Within r2SCAN+rVV10 with HSE06 band edges, F_O in ScOCl (scandium oxide chloride) (space group Pmmn) (remark: further charges may be stable) is found to have a transition level above valence band (+1/0) of 4.78 eV and a transition level below conduction band (+1/0) of 1.22 eV.
O_S in B1 barium monosulfide was studied in r2SCAN+rVV10 with HSE06 band edges, where its transition level above valence band (+2/+1) equals 0.31 eV, its transition level below conduction band (+2/+1) equals 2.81 eV, its transition level above valence band (+1/0) equals 0.44 eV and its transition level below conduction band (+1/0) equals 2.68 eV.